formula  symmetry  system  functional  minimum eigenvalue of the electron effective mass tensor at the HSE06 level [mₑ]  effective mass m* of electrons along the axis of largest mass from the HSE06 hybrid functional [mₑ]  conduction-band DOS effective mass from HSE06 [mₑ]  assured electron density-of-states effective mass (HSE06) [mₑ]  electron Fermi-surface complexity factor calculated with the HSE06 hybrid functional  assured n-type complexity factor calculated with the HSE06 hybrid functional
tetragonal SrPbSe$_2$  #141  carriers: both  HSE06 hybrid DFT  0.19  11.8  1.59  1.59  13.7  13.7